Computed values

| Crystal | Symmetry | Method | Result |
|---|---|---|---|
| Be₅Sb₂Te₄ | Pnma | r2SCAN+rVV10 | volume of the conventional unit cell (44 atoms) 1028 Å³; volume per atom 23.36 Å³ |
| Mo₄WSe₁₀ | Cm | r2SCAN+D3(BJ) | cell volume (30 atoms) 614.5 Å³ |
| half-Heusler PtYSb | - | LDA | unit cell volume 270.9 Å³; number of formula units Z 4 |
| 3R-InAgO₂ | - | SevenNet-l3i5 (machine-learned potential) | cell volume (hexagonal axes) 185.5 Å³; number of formula units Z 3 |
| PbLi₂GeS₃Se | Cm | HSE06 | unit cell volume 347.1 Å³; number of atoms in the cell 16 |
| Sc2Hf3Al | Cmmm | r²SCAN | conventional cell volume 256.3 Å³; number of atoms in the cell 12 |
| Cu₄TlS₃ | P4/mmm | r²SCAN | volume of the unit cell (Z = 1) 140.0 Å³; volume per atom 17.50 Å³ |
| SnZr₂O₆ | P-3m1 | r2SCAN+rVV10 | volume of the unit cell 98.01 Å³; number of formula units Z 1 |
| Zn₄Cd₃Se₇ | R3m | PET-OMat-S (machine-learned potential) | volume of the conventional unit cell (hexagonal axes, Z = 3) 1102 Å³ |
| Sc3Hf4N8 | C2/m | r²SCAN | unit cell volume 363.9 Å³; number of formula units Z 2 |
| Al₆NbTa | P4/mmm | r²SCAN | cell volume (8 atoms) 125.6 Å³; volume per atom 15.70 Å³ |
| CrB-type YSi | Cmcm | PET-OMATPES (a learned potential that was trained on r2SCAN), at its own relaxed structure and not DFT's | unit cell volume 173.9 Å³; number of formula units Z 4 |